Calculations on AgCu2VSe4 [P-42m] with r2SCAN meta-GGA yield a hole Frohlich coupling of 0.214, a hole polaron binding of 4.4 meV, a hole polaron mass of 0.76 m_e and a mean longitudinal polar phonon of 21 meV.

Calculations on CuZrNS [R-3m] with r2SCAN meta-GGA yield a hole Frohlich coupling of 0.977, a hole polaron binding of 51 meV, a hole polaron mass of 1.3 m_e and a mean longitudinal polar phonon of 51 meV.

With r²SCAN+rVV10 and r²SCAN, we obtain for Ba3NbAs3O [Pnma] a hole Frohlich coupling of 2.01 and a hole polaron binding of 43 meV.